{"compound": "K2PbGeBr6", "space_group": "R3, No. 146", "method": "DFT-LDA", "remark": "doubtful: it relaxed to a cell whose proportions differ from the given one's by over 8%", "lowest optical phonon at the zone centre (negative if imaginary) [cm⁻¹]": 38.90}
{"compound": "Sc4RhIn", "space_group": "P4/mmm", "system": "on the lattice of Hf4RhIn", "method": "HSE", "lowest optical phonon at the zone centre (negative if imaginary) [cm⁻¹]": 85.27}
{"compound": "HfSnO4", "space_group": "Cmmm, No. 65", "system": "(001) in-plane biaxial strain of -1.5%", "method": "GGA-PBEsol", "lowest optical phonon at the zone centre (negative if imaginary) [cm⁻¹]": 97.77, "mean lattice thermal conductivity at 300 K [W/(m K)]": 28.84, "mean lattice thermal conductivity at 300 K with a single isotope of each element [W/(m K)]": 29.32}
{"compound": "Ca2MnI6", "space_group": "P-31m", "method": "DFT-LDA", "lowest optical phonon at the zone centre (negative if imaginary) [cm⁻¹]": 28.78}
{"compound": "SrPbCu2O2Se2", "space_group": "P3m1, No. 156", "system": "with the lattice vectors of SrPbCu2O2S2", "method": "r2SCAN+rVV10", "lowest optical phonon at the zone centre (negative if imaginary) [cm⁻¹]": 39.71}
{"compound": "SrMgS2O8", "space_group": "R-3, No. 148", "system": "(0001) in-plane biaxial strain of +3%, no out-of-plane cell relaxation", "method": "r²SCAN", "lowest optical phonon at the zone centre (negative if imaginary) [cm⁻¹]": 69.24}
{"compound": "C5H5N3O", "space_group": "P-1, No. 2", "system": "P = 8 GPa", "method": "r2SCAN+D3(BJ)", "lowest optical phonon at the zone centre (negative if imaginary) [cm⁻¹]": 69.16}
{"compound": "ordered MgZnSn0.5Ge0.5O4", "space_group": "C2/m, No. 12", "method": "GGA-PBEsol", "lowest optical phonon at the zone centre (negative if imaginary) [cm⁻¹]": 124.6}
{"compound": "Mg2ZnS3", "space_group": "Cc, No. 9", "system": "with the lattice vectors of Mg2ZnSe3", "method": "r²SCAN", "lowest optical phonon at the zone centre (negative if imaginary) [cm⁻¹]": 86.65}
{"compound": "MnAu5", "space_group": "P-62m", "method": "r²SCAN", "lowest optical phonon at the zone centre (negative if imaginary) [cm⁻¹]": 49.76}
{"compound": "ordered ScSi0.5Ge0.5", "space_group": "Amm2, No. 38", "method": "HSE", "lowest optical phonon at the zone centre (negative if imaginary) [cm⁻¹]": 153.1}
{"compound": "FeRhNi4", "space_group": "Amm2, No. 38", "method": "r²SCAN", "lowest optical phonon at the zone centre (negative if imaginary) [cm⁻¹]": 141.2}
{"compound": "GaAl3As3Sb", "space_group": "P3m1", "method": "GGA-PBEsol", "lowest optical phonon at the zone centre (negative if imaginary) [cm⁻¹]": 42.03}
{"compound": "VGaRu2", "space_group": "P4/mmm, No. 123", "method": "DFT-LDA", "lowest optical phonon at the zone centre (negative if imaginary) [cm⁻¹]": 121.7}
{"compound": "Ta3AlC2 MAX phase", "system": "+1.5% axial strain along [0001] at fixed cross-section", "method": "r²SCAN", "lowest optical phonon at the zone centre (negative if imaginary) [cm⁻¹]": 47.82}
{"compound": "Cu2ZnSnS4", "space_group": "I-42m, No. 121", "method": "SevenNet-0 (machine-learned potential)", "lowest optical phonon at the zone centre (negative if imaginary) [cm⁻¹]": 71.39}
{"compound": "CrIn4", "space_group": "Im-3m, No. 229", "method": "AM05", "lowest optical phonon at the zone centre (negative if imaginary) [cm⁻¹]": 29.05}
{"compound": "BeCd4S5", "space_group": "I-4, No. 82", "method": "r2SCAN+D4", "lowest optical phonon at the zone centre (negative if imaginary) [cm⁻¹]": 62.48, "mean electronic relative permittivity": 5.455, "long-wavelength refractive index (mean over directions)": 2.336, "birefringence (extraordinary less ordinary index)": 0.009}
{"compound": "YMoSi", "space_group": "P4/nmm, No. 129", "method": "GGA-PBEsol", "lowest optical phonon at the zone centre (negative if imaginary) [cm⁻¹]": 133.1}
{"compound": "ScAuSe2", "space_group": "P-3m1", "method": "GGA-PBEsol", "lowest optical phonon at the zone centre (negative if imaginary) [cm⁻¹]": 31.10}
{"compound": "ordered Ga0.8Al0.2As0.2Sb0.8", "space_group": "Imm2, No. 44", "method": "PET-OMat-S (machine-learned potential)", "lowest optical phonon at the zone centre (negative if imaginary) [cm⁻¹]": 45.10}
{"compound": "antifluorite Li2Te", "space_group": "Fm-3m", "method": "GGA-PBEsol", "lowest optical phonon at the zone centre (negative if imaginary) [cm⁻¹]": 259.0, "mean electronic relative permittivity": 5.069, "long-wavelength refractive index (mean over directions)": 2.251, "birefringence (extraordinary less ordinary index)": 0.000}
{"compound": "ordered AuBr0.5I0.5", "space_group": "P-421m, No. 113", "system": "-0.5% [110] uniaxial strain", "method": "HSE06+D3(BJ)", "lowest optical phonon at the zone centre (negative if imaginary) [cm⁻¹]": 23.51}
{"compound": "LuScGa4S8", "space_group": "C2/m", "method": "HSE", "lowest optical phonon at the zone centre (negative if imaginary) [cm⁻¹]": 43.21}
{"compound": "AlSc2Hf", "space_group": "P4/mmm", "method": "PET-MAD-S 1.6 (machine-learned potential)", "lowest optical phonon at the zone centre (negative if imaginary) [cm⁻¹]": 135.6}
{"compound": "Ca3Nb2O8", "space_group": "C2/m", "method": "r²SCAN", "lowest optical phonon at the zone centre (negative if imaginary) [cm⁻¹]": 55.77, "mean electronic relative permittivity": 3.310, "long-wavelength refractive index (mean over directions)": 1.819}
{"compound": "NdNi4Ag", "space_group": "F-43m, No. 216", "method": "GGA-PBEsol", "lowest optical phonon at the zone centre (negative if imaginary) [cm⁻¹]": 120.5}
{"compound": "Ba2LuPO6", "space_group": "Fm-3m, No. 225", "method": "BEEF-vdW", "lowest optical phonon at the zone centre (negative if imaginary) [cm⁻¹]": 135.3}
{"compound": "Y4N2O3", "space_group": "C2/m", "method": "MACE-MPA-0 (machine-learned potential)", "lowest optical phonon at the zone centre (negative if imaginary) [cm⁻¹]": 93.91}
{"compound": "RbKCsTiOF5", "space_group": "Imm2, No. 44", "method": "GGA-PBEsol", "lowest optical phonon at the zone centre (negative if imaginary) [cm⁻¹]": -64.01, "mean electronic relative permittivity": 2.259, "long-wavelength refractive index (mean over directions)": 1.503}
{"compound": "SnCl2", "space_group": "C2/m, No. 12", "method": "r2SCAN+rVV10", "lowest optical phonon at the zone centre (negative if imaginary) [cm⁻¹]": -33.89}
{"compound": "BaAu2P2", "space_group": "I4/mmm, No. 139", "method": "GGA-PBEsol", "lowest optical phonon at the zone centre (negative if imaginary) [cm⁻¹]": -44.55}